Computed values

FeTe2 (C2/m) was studied in r²SCAN, where its states at Fermi level with spin-orbit coupling equals 0.50 per eV per atom.

Within r²SCAN, orthorhombic Mg3Au4Al4 (Immm) is found to have a states at Fermi level with spin-orbit coupling of 0.30 per eV per atom.

Within r²SCAN, tetragonal MoPt7 (I4/mmm) is found to have a states at Fermi level with spin-orbit coupling of 1.16 per eV per atom.

orthorhombic CoTa8Se8 (Pnma) was studied in r²SCAN, where its states at Fermi level with spin-orbit coupling equals 0.36 per eV per atom.